Calculated properties

compound	symmetry	case	functional	result
WVO₄	Cmmm	(010) facet, 13.5 Å film	DFT-PBE	theoretical energy gap 0.00 eV
Bi2SbAsSeTe5	Pm	sheet, 2 layers	PET-MAD-S 1.6+D3(BJ) (machine-learned potential)	energy of cleavage 0.36 J/m^2
Y₂Sc₃Pt₂	C2/c	-	DFT-r2SCAN	formation energy from the elements -0.85 eV/atom
SrCrF₄	I4/mcm	-	G0W0@HSE06	smallest same-spin direct gap from G0W0 on top of HSE06 7.47 eV; splitting between majority- and minority-spin conduction band edges in HSE06-based G0W0 0.75 eV; QP energy gap Eg from HSE06-based G0W0 6.71 eV; splitting between majority- and minority-spin valence band edges in HSE06-based G0W0 4.35 eV